Simulation summary

| formula | symmetry | case | theory | result |
|---|---|---|---|---|
| Rb2PbO3 | Cmc21, no. 36 | electron transport | HSE06 + spin-orbit coupling | thermoelectric power at 900 K and a carrier density of 1e+18 cm⁻³ -546 μV/K; thermoelectric power at 900 K and a carrier density of 1e+19 cm⁻³ -349 μV/K; thermoelectric power at 900 K and a carrier density of 1e+20 cm⁻³ -166 μV/K |
| BeZnSi2P4 | Aem2, no. 39 | - | r2SCAN meta-GGA | total-energy difference E − E(ordered I-4) 42.01 meV/atom |
| C4H6MnO5 | Pna21, no. 33 | - | r2SCAN+U+rVV10 | m*_h,∥c 15 mₑ; hole effective mass along the b axis 36 mₑ; m*_h,a 44 mₑ |
| TiV2ReHg2 | P4/nmm, no. 129 | - | r2SCAN meta-GGA | magnetization M 0.00 μB/atom |
| BiGaO3 | Cm, no. 8 | - | MACE-MPA-0 (machine-learned potential) | minimum optical phonon frequency ω_min at the Γ point (imaginary modes negative) 74.41 cm⁻¹ |
| SrCuP2O7 | P21/c, no. 14 | - | r2SCAN meta-GGA | stiffness matrix element C44 38.3 GPa; stiffness matrix element C55 47.7 GPa; stiffness matrix element C66 45.8 GPa; stiffness matrix element C15 -14.7 GPa; stiffness matrix element C25 -11.9 GPa; stiffness matrix element C35 -7.5 GPa |
| Fe5Cr(PO4)6 | R3 | - | r2SCAN+U | magnetization M 0.06 μB/atom |
| Ca4Mn2Al2O11 | Fmmm, no. 69 | - | r2SCAN+U | stiffness matrix element C44 103 GPa; stiffness matrix element C55 94.7 GPa; stiffness matrix element C66 81.0 GPa |
| zinc blende gallium arsenide | - | gold incorporated on the gallium sublattice, in the growth that favours it most | r2SCAN with HSE06 band edges | formation energy at the VBM for charge state 0 1.42 eV; formation energy at the VBM for charge state -1 1.87 eV; formation energy at the VBM for charge state -2 2.79 eV |
| NaBeSb | P63/mmc | (11-20) surface, 6.2 Å film | HSE06 hybrid DFT | surface energy per unit area 0.75 J/m^2 |
| NiAl2 | P-62m, no. 189 | - | r2SCAN meta-GGA | crystallographic density D_x 4.758 g/cm3; mean nearest-neighbour distance 2.485 Å; lattice constant a 6.887 Å; c lattice constant 2.871 Å; average Ni-site bond length (11 nearest neighbors) 2.592 Å |
| rhombohedral Bi2GeTe4(0001) on top of tetragonal Ga2AsP(100) [zincblende (110)] | - | - | r2SCAN+rVV10 | work of separation per unit area 0.31 J/m^2; smallest cross-interface atomic separation 2.99 Å |